{"compound": "FeIr3", "space_group": "P4/mmm, #123", "method": "TM", "cell volume V (4 atoms) [Å³]": 54.01, "volume per atom [Å³]": 13.50}
{"compound": "ilmenite-type magnesium metagermanate", "method": "PBE+U", "volume of the unit cell (hexagonal axes) [Å³]": 309.7, "number of formula units Z": 6, "volume per atom [Å³]": 10.32}
{"compound": "Si2MoWO10", "space_group": "P-1, #2", "method": "SevenNet-0 (machine-learned potential)", "cell volume [Å³]": 185.9, "number of formula units Z": 1}
{"compound": "Y2In2GaN5", "space_group": "R-3m, #166", "method": "DFT-HSE06", "conventional cell volume (hexagonal axes) [Å³]": 378.4, "number of formula units Z": 3}
{"compound": "SnMo2O7", "space_group": "Pnma", "method": "r2SCAN+rVV10", "unit-cell volume (Z = 4) [Å³]": 467.2}
{"compound": "B2 CaTl", "method": "DFT (LDA)", "volume of the unit cell (Z = 1) [Å³]": 53.01}
{"compound": "RbNa2CuSe2", "space_group": "I4mm", "method": "DFT-PBEsol", "unit cell volume (Z = 2) [Å³]": 361.0, "volume per atom [Å³]": 30.08}
{"compound": "HgTe", "space_group": "F-43m", "method": "SCAN", "cell volume [Å³]": 273.0, "number of atoms in the cell": 8}
{"compound": "MgSnN2 (magnesium tin nitride)", "space_group": "P3m1, #156", "method": "PET-OMat-S+D3(BJ) (machine-learned potential)", "unit cell volume (Z = 1) [Å³]": 56.30}
{"compound": "MgInZr8Cu2", "space_group": "I4/mmm, #139", "method": "PET-OMat-S (machine-learned potential)", "volume of the conventional unit cell [Å³]": 507.5, "number of formula units Z": 2, "volume per atom [Å³]": 21.15}
{"compound": "roquesite (copper indium sulfide)", "method": "DFT-PBEsol", "unit cell volume (16 atoms) [Å³]": 332.5, "volume per atom [Å³]": 20.78}
{"compound": "Mg2Be2ON2", "space_group": "R-3m, #166", "method": "r2SCAN+rVV10", "cell volume (hexagonal axes, 21 atoms) [Å³]": 168.4, "volume per atom [Å³]": 8.020}
{"compound": "Mg6IrRh2", "space_group": "P-3m1, #164", "method": "LAK", "volume of the conventional unit cell (9 atoms) [Å³]": 151.5, "volume per atom [Å³]": 16.84}
{"compound": "SrCa5Se6", "space_group": "C2/m, #12", "method": "MS-B86bl", "unit cell volume (Z = 2) [Å³]": 672.2, "volume per atom [Å³]": 28.01}
{"compound": "KIrS2", "space_group": "P-3m1", "method": "optB88-vdW", "volume of the conventional unit cell (4 atoms) [Å³]": 82.48}
{"compound": "LaRu3Si2", "space_group": "P6/mmm", "method": "PET-MAD-S 1.6 (machine-learned potential)", "unit cell volume (6 atoms) [Å³]": 100.0}
{"compound": "Ca5VO6", "space_group": "C2/m", "method": "r2SCAN+rVV10", "unit-cell volume (Z = 2) [Å³]": 308.6}
{"compound": "ScHO2", "space_group": "P6_3/mmc, #194", "method": "rev-vdW-DF2", "cell volume V [Å³]": 80.77, "number of formula units Z": 2}
{"compound": "Rb2SmErS4", "space_group": "P2/m", "method": "r2SCAN+rVV10", "volume of the unit cell (Z = 1) [Å³]": 217.9}
{"compound": "PdTe2 (palladium ditelluride)", "space_group": "Pnnm, #58", "method": "DFT-r2SCAN", "unit cell volume (6 atoms) [Å³]": 155.3}
{"compound": "L12 YPd3", "space_group": "Pm-3m", "method": "revPBE+D3", "unit cell volume (Z = 1) [Å³]": 66.16, "volume per atom [Å³]": 16.54}
{"compound": "La2GdAg", "space_group": "I4/mmm", "method": "PET-OMat-S (machine-learned potential)", "volume of the conventional unit cell [Å³]": 497.0, "number of formula units Z": 4}
{"compound": "In2PbSe", "space_group": "I-42d", "method": "r2SCAN+rVV10", "conventional cell volume (16 atoms) [Å³]": 542.2}
{"compound": "Cr2MoO9", "space_group": "Cmmm, #65", "method": "CHGNet 0.3.0 (machine-learned potential)", "unit cell volume [Å³]": 335.2, "number of atoms in the cell": 24, "volume per atom [Å³]": 13.97}
{"compound": "InSbS3", "space_group": "C2/m, #12", "method": "r2SCAN+D3(BJ)", "cell volume (20 atoms) [Å³]": 486.6}
{"compound": "Y2NiAs2", "space_group": "P63/mmc", "method": "DFT-r2SCAN", "volume of the conventional unit cell [Å³]": 206.3, "number of formula units Z": 2, "volume per atom [Å³]": 20.63}
{"compound": "Cd2MnNbO6", "space_group": "C2", "method": "DFT-PBEsol", "remark": "not the ground state", "conventional cell volume (Z = 2) [Å³]": 230.4}
{"compound": "ZnGa2", "space_group": "Fm-3m, #225", "method": "r2SCAN+rVV10", "volume of the unit cell (Z = 4) [Å³]": 211.9}
{"compound": "Hf2Si6C7Ge", "space_group": "R3m, #160", "method": "PET-OMAD-S (machine-learned potential)", "cell volume V (hexagonal axes, Z = 3) [Å³]": 608.9, "volume per atom [Å³]": 12.69}
{"compound": "Fe3GaO4F4", "space_group": "Pm, #6", "method": "r2SCAN+U", "cell volume [Å³]": 131.3, "number of atoms in the cell": 12, "volume per atom [Å³]": 10.94}
{"compound": "CuS (copper(II) sulfide)", "space_group": "F-43m, #216", "method": "DFT-PBEsol", "volume of the unit cell (Z = 4) [Å³]": 135.7}
{"compound": "ZrPdSn", "space_group": "P6_3mc, #186", "method": "DFT-r2SCAN", "unit cell volume (Z = 2) [Å³]": 121.7}